First-principles data

Calculations on Na4Se4Sn (space group P-421c) (absolute temperature 300 K) with r²SCAN+rVV10 yield a cutoff frequency for 50% of the phonon heat transport of 28 cm^-1 and a cutoff frequency for 90% of the phonon heat transport of 89 cm^-1. With HSE06, we obtain for AgAl6Cu3 (space group P3m1) a mean atomic volume of 15.6 A^3/atom. Calculations on In4S2SeTe3 (space group P1) (+2% biaxial strain parallel to (010)) with SCAN+rVV10 yield a calculated direct band gap of 1.294 eV. Calculations on CaGaIrSn (space group Cmc21) with r²SCAN (remark: metallic, and in good metals electrons carry most of the heat) yield a Pugh's ratio B/G of 1.95, a longitudinal wave velocity of 3.94 km/s, a speed of sound (transverse waves) of 2.18 km/s, a Debye velocity of 2.42 km/s, a Debye temperature T_D of 263 K and a minimum phonon thermal conductivity of 0.61 W/(m K). With r²SCAN shifted to the HSE06 gap, we obtain for YBi2ScO6 (space group R3) a long-wavelength refractive index of 2.23, an ε_inf of 4.98, a real part of the complex refractive index at 589 nm of 2.31, a Δn(λ → ∞) of 0.036, a birefringence (λ = 589 nm) of 0.045 and a ν_d of 22. With r²SCAN shifted to the HSE06 gap, we obtain for Rb2LaPrO4 (space group P2/m) a long-wavelength refractive index of 1.85, an ε_inf of 3.43, a real part of the complex refractive index at 589 nm of 1.89, a Δn(λ → ∞) of 0.084, a birefringence (λ = 589 nm) of 0.092 and a ν_d of 35. Calculations on AsNdOZn (space group P4/nmm) with r²SCAN + spin-orbit coupling (remark: The undoped crystal's own electrons and holes change the coefficient by 10 μV/K or more up to 10¹⁸ per cm³ at 900 K, and the second set's often at heavier doping and lower temperature too. Those values hang on the gap, and on giving electrons and holes the same relaxation time. r2SCAN usually makes a gap too narrow. In the DFT code and without spin-orbit coupling, HSE06 gives these bands a gap of 1.61 eV) yield an intrinsic Seebeck coefficient at 600 K with DOS scattering of -794 uV/K and an intrinsic Seebeck coefficient at 900 K with DOS scattering of -546 uV/K. Calculations on Mn4Pd5Pt (space group C2/m) with r²SCAN (remark: metallic, and in good metals electrons carry most of the heat) yield a Pugh's ratio B/G of 2.31, a longitudinal wave velocity of 4.80 km/s, a speed of sound (transverse waves) of 2.52 km/s, a Debye velocity of 2.81 km/s, a Debye temperature T_D of 341 K and a minimum phonon thermal conductivity of 0.91 W/(m K). Calculations on Ge3OZr5 (space group P63/mcm) with r²SCAN yield a mean ε2 over 800–2500 nm (interband only, no Drude term) of 29. Calculations on FeMn2Sn (space group F-43m) with optB88-vdW yield a DOS within ~0.2 eV of E_F of 1.302 states/eV per atom, a mean carrier speed at the Fermi energy of 1.824 10⁵ m/s, a spin polarization near the Fermi level of -27.03 % and a largest on-site spin moment of 2.839 μ_B. Calculations on TiMnIr2 (space group P4/mmm) with r²SCAN yield an unscreened Drude ħω_p of 4.02 eV, a lowest plasmon energy of 20.46 eV, a solar absorptance α_s (opaque) of 41 %, a fraction of daylight transmitted by a 10-nm-thick film of 11 % and a mean ε2 over 800–2500 nm (interband only, no Drude term) of 30. With r²SCAN+rVV10, we obtain for Ba6S5Te (space group C2/m) (absolute temperature 600 K) a cubic anharmonic force as a percentage of the harmonic force at classical thermal displacements of 28 and a four-phonon scattering as a percentage of all scattering of heat-carrying phonons of 11. With r²SCAN+rVV10, we obtain for Ag5AuCl12 (space group P-1) a net spin moment of 0.00 μB/atom. With r²SCAN+U, we obtain for RaCaFe4O8 (space group P-31m) a modulus of the Fe atomic spin moment with SO coupling of 3.66 μ_B. With r²SCAN, we obtain for Nb5B6 (space group Cmmm) a Nb 4d contribution to N(E_F) in states per eV per Nb atom of 0.50 and a B 2p contribution to N(E_F) in states per eV per B atom of 0.062. Calculations on CaLaRh4 (space group F-43m) with r²SCAN yield an intraband plasma frequency of 4.32 eV, an rms Fermi velocity ⟨v_F²⟩^(1/2) of 4.38 ×10⁵ m/s and a λ × ρ_0 of 12.4 ×10⁻¹⁶ Ω m².